DFT results

orthorhombic nickel monosilicide [Pnma, orthorhombic] by PET-OMAD-S (machine-learned potential) → cell volume V (Z = 4) 94.60 Å³, volume per atom 11.83 Å³
VAg3Au [Cmcm, orthorhombic] by SevenNet-0 (machine-learned potential) (remark: not the ground state) → conventional cell volume 340.9 Å³, number of formula units Z 4
Hf2Zr3Se10 [R-3m] by DFT (PBE) → cell volume V (hexagonal axes, 45 atoms) 1005 Å³
K2NaScCl6 [P21/c] by r2SCAN+rVV10 → unit-cell volume (Z = 2) 517.0 Å³
TaSnS2 [P6_3/mmc, hexagonal] by PET-MAD-S 1.6 (machine-learned potential) → unit cell volume (Z = 2) 168.9 Å³, volume per atom 21.11 Å³
Ac4S3F2 [R-3m, rhombohedral] by r2SCAN+rVV10 → unit cell volume (hexagonal axes, Z = 3) 670.4 Å³
Hf2In4Ga [P4/mbm, tetragonal] by r2SCAN meta-GGA → cell volume 311.1 Å³, number of formula units Z 2
RhSeBr [R3m, rhombohedral] by vdW-DF-cx → unit cell volume (hexagonal axes) 198.2 Å³, number of atoms in the cell 9, volume per atom 22.02 Å³
tetraaluminium tricarbide (Al4C3) [R-3c, rhombohedral] by r2SCAN meta-GGA → conventional cell volume (hexagonal axes, 84 atoms) 999.6 Å³
V2CoNi2Si4 [P3m1] by r2SCAN meta-GGA → unit-cell volume (9 atoms) 120.0 Å³
Sc3Ni2Ga9 [Immm] by r2SCAN meta-GGA → unit cell volume (Z = 2) 446.9 Å³
MgFeRu2C [P4/mmm, tetragonal] by r2SCAN meta-GGA → unit cell volume 63.05 Å³, number of formula units Z 1
Ru2Co [P-62m, hexagonal] by PET-OMat-S (machine-learned potential) → unit cell volume 76.24 Å³, number of atoms in the cell 6, volume per atom 12.71 Å³
Rb3HoY2Se6 [C2/m, monoclinic] by r2SCAN+rVV10 → unit cell volume (24 atoms) 720.0 Å³, volume per atom 30.00 Å³
D019 MoCo3 by r2SCAN+rVV10 → conventional cell volume 89.88 Å³, number of atoms in the cell 8
La5Mg2In [I4/mmm, tetragonal] by r2SCAN meta-GGA → unit cell volume 520.8 Å³, number of formula units Z 2
Ti15Mn8Co8Ga [I4mm, tetragonal] by r2SCAN meta-GGA → unit-cell volume 830.1 Å³, number of atoms in the cell 64
K3Na2Mg3H12 [R-3m] by r2SCAN meta-GGA → volume of the unit cell (hexagonal axes) 796.8 Å³, number of formula units Z 3
Rb2KFeF5 [Pmm2, orthorhombic] by r2SCAN+U → unit cell volume (9 atoms) 163.5 Å³
SrZrNi2Sb2 [R3m] by DFT-LDA → cell volume (hexagonal axes) 371.4 Å³, number of formula units Z 3
SrZn2F6 [C2/m, monoclinic] by r2SCAN meta-GGA → unit cell volume (Z = 2) 263.4 Å³
Tl2TiI5Br [I4mm, tetragonal] by r2SCAN+rVV10 → conventional cell volume (Z = 2) 654.8 Å³, volume per atom 36.38 Å³
aluminium nitride (AlN) by PBEsol+D3(BJ) → unit cell volume (Z = 2) 41.42 Å³
Rh4Cu3 [I4/mmm, tetragonal] by r2SCAN meta-GGA → cell volume (Z = 2) 180.5 Å³, volume per atom 12.89 Å³
K2NaTaSe2S2 [Fmm2, orthorhombic] by r2SCAN+rVV10 → volume of the unit cell 886.1 Å³, number of atoms in the cell 32
Sr3LaSi8 [P-4m2] by r2SCAN meta-GGA → unit cell volume 271.1 Å³, number of formula units Z 1
Tl5Se2I [I4/mcm] by DFT (PBE) → unit cell volume (Z = 4) 1110 Å³
NaLiBa2H6 [P4/mmm, tetragonal] by r2SCAN meta-GGA → unit-cell volume (10 atoms) 139.5 Å³
Cu8Pb [I4/mmm, tetragonal] by SevenNet-0 (machine-learned potential) → unit-cell volume 244.5 Å³, number of formula units Z 2
La2AgCu [Amm2, orthorhombic] by DFT (PBEsol) → volume of the conventional unit cell (8 atoms) 204.4 Å³
tetragonal caesium lead bromide by DFT (PBEsol) → volume of the conventional unit cell 392.2 Å³, number of atoms in the cell 10, volume per atom 39.22 Å³
Sr2Mg [I4/mmm, tetragonal] by r2SCAN meta-GGA → unit cell volume 260.8 Å³, number of formula units Z 2, volume per atom 43.47 Å³